compound & space group & theory & result & observed \\
\hline
HoHO & F4̄3m, #216 & r2SCAN & strongest Raman line 1119 cm-1; mean electronic permittivity 4.43 & - \\
ZnSe & R3m & r2SCAN & strongest Raman line 202 cm-1; strongest Raman line percent of area 26; strongest Raman line efficiency 6.2 ×10⁻⁹ per cm per sr; total Raman efficiency 24 ×10⁻⁹ per cm per sr; mean electronic permittivity 6.37 & ZnSe (F-43m): electronic permittivity 5.7 \\
wurtzite-stannite Cu2ZnGeS4 & Pmn21 & r2SCAN & strongest Raman line 339 cm-1; strongest Raman line percent of area 59; strongest Raman line efficiency 13000 ×10⁻⁹ per cm per sr; total Raman efficiency 23000 ×10⁻⁹ per cm per sr; mean electronic permittivity 7.71 & Cu2ZnGeS4 (phase not stated): electronic permittivity 6.3 (Sellmeier extrapolation to infinite wavelength, spectroscopic ellipsometry) \\
Mg₄Sb₂O₉ & P3̄c1, #165 & r2SCAN & strongest Raman line 731 cm-1; strongest Raman line percent of area 54; strongest Raman line efficiency 240 ×10⁻⁹ per cm per sr; total Raman efficiency 440 ×10⁻⁹ per cm per sr; mean electronic permittivity 3.38 & - \\
ZnInAlTe₃Se & P1, #1 & r2SCAN+rVV10 and r2SCAN & strongest Raman line 112 cm-1; strongest Raman line percent of area 46; strongest Raman line efficiency 8200 ×10⁻⁹ per cm per sr; total Raman efficiency 18000 ×10⁻⁹ per cm per sr; mean electronic permittivity 7.76 & - \\
AgHgPS₄ & Pc, #7 & r2SCAN & strongest Raman line 198 cm-1; strongest Raman line percent of area 21; strongest Raman line efficiency 1400 ×10⁻⁹ per cm per sr; total Raman efficiency 7000 ×10⁻⁹ per cm per sr; mean electronic permittivity 6.60 & - \\
BiScS₃ & R3c, #161 & r2SCAN & strongest Raman line 281 cm-1; strongest Raman line percent of area 27; strongest Raman line efficiency 3000 ×10⁻⁹ per cm per sr; total Raman efficiency 11000 ×10⁻⁹ per cm per sr; mean electronic permittivity 9.25 & - \\
ZnS & P3m1 & r2SCAN & strongest Raman line 274 cm-1; strongest Raman line percent of area 43; strongest Raman line efficiency 15 ×10⁻⁹ per cm per sr; total Raman efficiency 35 ×10⁻⁹ per cm per sr; mean electronic permittivity 5.42 & ZnS (phase not stated): electronic permittivity 5.13 \\
AgGaSnSe₄ & I4̄, #82 & r2SCAN+rVV10 and r2SCAN & strongest Raman line 172 cm-1; strongest Raman line percent of area 39; strongest Raman line efficiency 8700 ×10⁻⁹ per cm per sr; total Raman efficiency 23000 ×10⁻⁹ per cm per sr; mean electronic permittivity 7.66 & - \\
Nowotny–Juza LiZnAs & - & r2SCAN & strongest Raman line 333 cm-1; strongest Raman line percent of area 85; strongest Raman line efficiency 2400 ×10⁻⁹ per cm per sr; total Raman efficiency 2800 ×10⁻⁹ per cm per sr; mean electronic permittivity 10.23 & - \\
Ag2CO3 & P21/m & r2SCAN & strongest Raman line 53 cm-1; strongest Raman line percent of area 16; strongest Raman line efficiency 190 ×10⁻⁹ per cm per sr; total Raman efficiency 1200 ×10⁻⁹ per cm per sr; mean electronic permittivity 4.23 & - \\
RhSbSe & P213 & r2SCAN & strongest Raman line 212 cm-1; strongest Raman line percent of area 30; strongest Raman line efficiency 6600 ×10⁻⁹ per cm per sr; total Raman efficiency 22000 ×10⁻⁹ per cm per sr; mean electronic permittivity 19.67 & - \\
K₂HgSnSe₄ & I4̄2m, #121 & r2SCAN+rVV10 and r2SCAN & strongest Raman line 190 cm-1; strongest Raman line percent of area 54; strongest Raman line efficiency 5700 ×10⁻⁹ per cm per sr; total Raman efficiency 10000 ×10⁻⁹ per cm per sr; mean electronic permittivity 5.95 & - \\
Li₄Al₃Si₃O₁₂Cl & P4̄3n, #218 & r2SCAN & strongest Raman line 546 cm-1; strongest Raman line percent of area 62; strongest Raman line efficiency 29 ×10⁻⁹ per cm per sr; total Raman efficiency 47 ×10⁻⁹ per cm per sr; mean electronic permittivity 2.36 & - \\
CdBeTe₂ & I4̄2d, #122 & r2SCAN+rVV10 and r2SCAN & strongest Raman line 74 cm-1; strongest Raman line percent of area 42; strongest Raman line efficiency 1400 ×10⁻⁹ per cm per sr; total Raman efficiency 3400 ×10⁻⁹ per cm per sr; mean electronic permittivity 7.36 & - \\
BaPtTeO₆ & P312, #149 & r2SCAN & strongest Raman line 668 cm-1; strongest Raman line percent of area 59; strongest Raman line efficiency 510 ×10⁻⁹ per cm per sr; total Raman efficiency 870 ×10⁻⁹ per cm per sr; mean electronic permittivity 4.02 & - \\
orthorhombic ZnGeN₂ & Pna2₁, #33 & r2SCAN & strongest Raman line 612 cm-1; strongest Raman line percent of area 77; strongest Raman line efficiency 410 ×10⁻⁹ per cm per sr; total Raman efficiency 530 ×10⁻⁹ per cm per sr; mean electronic permittivity 5.52 & - \\
Cu₄ZrSe₄ & I4̄2m, #121 & r2SCAN & strongest Raman line 251 cm-1; strongest Raman line percent of area 43; strongest Raman line efficiency 5600 ×10⁻⁹ per cm per sr; total Raman efficiency 13000 ×10⁻⁹ per cm per sr; mean electronic permittivity 8.63 & - \\
Zn₂TeSe & P3m1, #156 & r2SCAN+rVV10 and r2SCAN & strongest Raman line 157 cm-1; strongest Raman line percent of area 55; strongest Raman line efficiency 140 ×10⁻⁹ per cm per sr; total Raman efficiency 260 ×10⁻⁹ per cm per sr; mean electronic permittivity 7.07 & - \\
Sb2Se3 & C2/m & r2SCAN+rVV10 and r2SCAN & strongest Raman line 182 cm-1; strongest Raman line percent of area 35; strongest Raman line efficiency 170000 ×10⁻⁹ per cm per sr; total Raman efficiency 490000 ×10⁻⁹ per cm per sr; mean electronic permittivity 17.73 & Sb2Se3 (Sb2S3 type, Pnma): electronic permittivity 15.1 (single crystal, along c, 90 K, infrared reflectivity) \\
Zn2TeO5 & C2/c & r2SCAN & strongest Raman line 728 cm-1; strongest Raman line percent of area 63; strongest Raman line efficiency 820 ×10⁻⁹ per cm per sr; total Raman efficiency 1300 ×10⁻⁹ per cm per sr; mean electronic permittivity 4.16 & - \\
B2CS & I-42d & r2SCAN & strongest Raman line 740 cm-1; strongest Raman line percent of area 19; strongest Raman line efficiency 210 ×10⁻⁹ per cm per sr; total Raman efficiency 1100 ×10⁻⁹ per cm per sr; mean electronic permittivity 7.43 & - \\
hexagonal InGaO₃ & P6₃/mmc, #194 & r2SCAN & strongest Raman line 643 cm-1; strongest Raman line percent of area 48; strongest Raman line efficiency 20 ×10⁻⁹ per cm per sr; total Raman efficiency 43 ×10⁻⁹ per cm per sr; mean electronic permittivity 4.09 & - \\
AuCN & P6mm, #183 & r2SCAN+rVV10 and r2SCAN & strongest Raman line 2273 cm-1; strongest Raman line percent of area 89; strongest Raman line efficiency 3000 ×10⁻⁹ per cm per sr; total Raman efficiency 3400 ×10⁻⁹ per cm per sr; mean electronic permittivity 6.27 & - \\
Ag₃AsS₃ & R3c, #161 & r2SCAN & strongest Raman line 356 cm-1; strongest Raman line percent of area 50; strongest Raman line efficiency 4500 ×10⁻⁹ per cm per sr; total Raman efficiency 8900 ×10⁻⁹ per cm per sr; mean electronic permittivity 7.50 & electronic permittivity 6.3 (proustite, along c, 295 K) \\
BeSnN₂ & Pna2₁, #33 & r2SCAN & strongest Raman line 590 cm-1; strongest Raman line percent of area 50; strongest Raman line efficiency 1800 ×10⁻⁹ per cm per sr; total Raman efficiency 3600 ×10⁻⁹ per cm per sr; mean electronic permittivity 6.05 & - \\
PtIn₆Ge₂O₉ & Fm3̄m, #225 & r2SCAN & strongest Raman line 238 cm-1; strongest Raman line percent of area 27; strongest Raman line efficiency 340 ×10⁻⁹ per cm per sr; total Raman efficiency 1300 ×10⁻⁹ per cm per sr; mean electronic permittivity 6.33 & - \\
CaAl₂O(BO₃)₂ & R3̄c, #167 & r2SCAN & strongest Raman line 403 cm-1; strongest Raman line percent of area 39; strongest Raman line efficiency 13 ×10⁻⁹ per cm per sr; total Raman efficiency 32 ×10⁻⁹ per cm per sr; mean electronic permittivity 2.40 & - \\
Mg2InSbN4 & Pmn21 & r2SCAN & strongest Raman line 685 cm-1; strongest Raman line percent of area 31; strongest Raman line efficiency 400 ×10⁻⁹ per cm per sr; total Raman efficiency 1300 ×10⁻⁹ per cm per sr; mean electronic permittivity 5.46 & - \\
ZnHfN₂ & P3m1, #156 & r2SCAN & strongest Raman line 500 cm-1; strongest Raman line percent of area 40; strongest Raman line efficiency 300 ×10⁻⁹ per cm per sr; total Raman efficiency 740 ×10⁻⁹ per cm per sr; mean electronic permittivity 7.47 & - \\
W₃MoSe₂S₆ & P3m1, #156 & r2SCAN+rVV10 and r2SCAN & strongest Raman line 255 cm-1; strongest Raman line percent of area 26; strongest Raman line efficiency 1200 ×10⁻⁹ per cm per sr; total Raman efficiency 4600 ×10⁻⁹ per cm per sr; mean electronic permittivity 11.31 & - \\
InI & Cmcm, #63 & r2SCAN+rVV10 and r2SCAN & strongest Raman line 89 cm-1; strongest Raman line percent of area 57; strongest Raman line efficiency 9300 ×10⁻⁹ per cm per sr; total Raman efficiency 16000 ×10⁻⁹ per cm per sr; mean electronic permittivity 9.10 & electronic permittivity 7.7 \\